Calculated properties

DFT-r2SCAN gives L12 PtFe3 (Pm-3m) a volume of the unit cell of 52.72 Å³, a number of formula units Z of 1 and a volume per atom of 13.18 Å³.

DFT-PBE predicts that Re2Co21B6 (Fm-3m) has a volume of the unit cell of 1132 Å³ and a number of atoms in the cell of 116.